{"compound": "GaZnAu6", "space_group": "Pmmm", "method": "r2SCAN", "remark": "doubtful", "optical reflectivity at a wavelength of 589 nm [%]": 78.87, "extinction coefficient at 589 nm": 4.022}
{"compound": "In6AsSb5", "space_group": "Pmmm", "method": "PBEsol", "optical reflectivity at a wavelength of 589 nm [%]": 79.87, "index of refraction at 589 nm": 2.628, "extinction coefficient at 589 nm": 6.249, "index of refraction at 193 nm": 0.299, "extinction coefficient at 193 nm": 2.227}
{"compound": "ZnHgTe2", "space_group": "P3m1", "method": "PBEsol", "optical reflectivity at a wavelength of 589 nm [%]": 35.75, "index of refraction at 589 nm": 3.835, "extinction coefficient at 589 nm": 0.706, "index of refraction at 193 nm": 1.261, "extinction coefficient at 193 nm": 2.155}
{"compound": "alpha-AuTi", "system": "(110)-plane biaxial strain: -1.5%", "method": "r2SCAN", "optical reflectivity at a wavelength of 589 nm [%]": 55.44, "index of refraction at 589 nm": 3.678, "extinction coefficient at 589 nm": 3.337, "index of refraction at 193 nm": 1.408, "extinction coefficient at 193 nm": 2.475}